ScInSe2 (R-3m), temperature: 600, bands: hse06 by Boltzmann transport with scattering in proportion to the density of states (r2SCAN's bands fitted to HSE06's, with spin-orbit coupling) -> undoped Seebeck coefficient at 600 K (scattering rate proportional to the DOS) 391 μV/K